Simulation summary

Calculations on monoclinic Ca3Pd4Si2 in C2/m with r²SCAN yield an imaginary part of the interband dielectric function at 3 eV of 6.1 and an imaginary part of the interband dielectric function at 5 eV of 5.2.
With HSE, we obtain for orthorhombic Cr2Se2ClI in Pmm2 a largest local spin magnetic moment μ_spin of 3.141 Bohr magnetons.
With r2SCAN with HSE06 band edges, we obtain for NiSc on amorphous Al2O3 (remark: a learned potential made the glass; doubtful) a hole injection barrier of 4.854 eV.
With HSE06+SOC, we obtain for holes in rhombohedral CaBi3O6 in R-3 a Seebeck coefficient (1e+18 cm⁻³ doping, 600 K) of 15 uV/K, a Seebeck coefficient (1e+19 cm⁻³ doping, 600 K) of 15 uV/K, a Seebeck coefficient (1e+20 cm⁻³ doping, 600 K) of 14 uV/K and a Seebeck coefficient (1e+21 cm⁻³ doping, 600 K) of 5 uV/K.
With GGA-PBEsol, we obtain for tetragonal RuSn2 in I4/mcm ((100)-plane biaxial strain: -1.6%) a lowest zone-center optical phonon frequency (negative if imaginary) of 61.91 cm^-1.
Calculations on interstitial oxygen in cubic Mg6ZrO8 in Fm-3m with r2SCAN with HSE06 band edges (remark: further charges may be stable; The perfect crystal gains by a distortion that a defect or a carrier set off in another calculation, so it is probably unstable at 0 K, and these numbers are for the undistorted form) yield a zero-phonon line for hole capture in charge state -2 of 3.75 eV, a Franck–Condon relaxation energy on hole trapping by the -2 charge state of 1.67 eV, a mean energy of the phonons coupled to hole capture by a centre of charge -2 of 55 meV, a lower-bound Huang-Rhys factor for capture of a hole by the defect with charge -2 of 30.0, a classical activation energy for non-radiative capture of a hole by the defect with charge -2 of 0.65 eV and an Eem (radiative h⁺ capture, initial charge -2) of 2.08 eV.
Calculations on cubic La3S4 in I-43d with rVV10 yield a total magnetic moment per atom of 0.00 μB per atom.
With r2SCAN+rVV10, we obtain for C16H13BrN4O4S in P-1 an electric field gradient (EFG) Vzz at sulfur nuclei of 4.95 ×10²¹ V/m², a η of the EFG at S of 0.26, an unsigned quadrupole coupling constant (QCC) of S of 8.31 MHz, a frequency of the uppermost S NQR line of 4.20 MHz, an electric field gradient (EFG) Vzz at bromine nuclei of 74.4 ×10²¹ V/m² and a η of the EFG at Br of 0.05.
With r2SCAN+SOC, we obtain for orthorhombic SrY2GeN4 in Cmcm a σ/τ (undoped, 900 K) of 0.0013 ×10¹⁸ per Ω m s.
With r²SCAN, we obtain for tetragonal BaLa2ZnO5 (101) in I4/mcm (terminated by half a layer of O over La) a depth of empty surface states below the conduction band minimum of 0.48 eV and a mean of the two principal surface stresses (tension positive) of -0.3 N/m.
With r²SCAN, we obtain for tetragonal MoFe4Al3 in P4/mmm a total magnetic moment per atom of 0.00 μB per atom.
Calculations on P substituting for S in MoCS in Cmc21 (1 in 12) with PET-OMAD-S (machine-learned potential) yield a substitution energy of -0.58 eV.
Calculations on monoclinic Na2CaNpTe4 in P2/m with r2SCAN+rVV10 yield a distance to the convex hull of 17 meV per atom, a cohesive energy Ec of 3.77 eV per atom, a mass per unit volume of 5.43 g/cc and a formation energy with SOC of -1.340 eV per atom.
With r²SCAN, we obtain for EuAuGe in Imm2 a C11 of 150 GPa, a C12 of 43.8 GPa, a C13 of 52.2 GPa, a C22 of 90.4 GPa, a C23 of 51.6 GPa and a C33 of 126 GPa.
Calculations on a vacancy on the selenium sublattice in tetragonal In2TeSe2 in I4_1md (in the growth regime where the defect forms most readily) with r2SCAN+rVV10 with HSE06 band edges yield a formation energy (charge +2, Fermi level at VBM) of 0.59 eV, a formation energy (charge +1, Fermi level at VBM) of 1.89 eV, a formation energy (charge 0, Fermi level at VBM) of 1.32 eV, a formation energy (charge -1, Fermi level at VBM) of 3.16 eV, a formation energy (charge -2, Fermi level at VBM) of 5.12 eV and a formation energy (charge -3, Fermi level at VBM) of 8.07 eV.
Calculations on orthorhombic BaTiO3(100) with a cubic LaSe(100) overlayer with r2SCAN+rVV10 (remark: this method failed a lab check: work of separation) yield a work of interfacial separation of 2.16 J/m².
Calculations on spodiosite-type Ca2(AsO4)Cl (calculated at 600 K) with r²SCAN yield a lattice thermal conductivity κL in the a direction of 1.2 W/m·K, a lattice thermal conductivity along the b axis of 1.8 W/m·K and a LTC along the c-axis of 1.3 W/m·K.
With r2SCAN+rVV10, we obtain for amorphous Hf59Si30Al11 oxide (remark: a learned potential made the glass) a dens. of 6.44 g/cc.
Calculations on tetragonal Nb2CuSi2 in P4/mbm with r2SCAN+rVV10 yield a formation energy of -0.41 eV per atom.
Calculations on Sr2PtAs2 in C2/m with r2SCAN+rVV10 yield a C44 of 34.6 GPa, a C55 of 44.3 GPa, a C66 of 26.4 GPa, a C15 of -13.3 GPa, a C25 of -0.1 GPa and a C35 of -6.6 GPa.
Calculations on tetragonal KBiF4 in I4_1/amd with HSE yield a lowest zone-center optical phonon frequency (negative if imaginary) of -112.6 cm^-1.
Calculations on rhombohedral Sc3Te4 in R3m with r2SCAN+rVV10 yield an average net Bader charge per Sc atom of 1.61 e and an average net Bader charge per Te atom of -1.21 e.
With an optimally tuned hybrid (PBE-based), we obtain for rock-salt SrO in Fm-3m a tuned short-range exact-exchange mixing parameter of 26.5 % and a spread of the Wannier function used for tuning of 1.36 Å².
Calculations on hexagonal Zr3Ti2Bi3 in P6_3/mcm with r²SCAN yield a site-resolved magnetic moment (Zr) of 0.24 Bohr magnetons and a site-resolved magnetic moment (Ti) of 0.08 Bohr magnetons.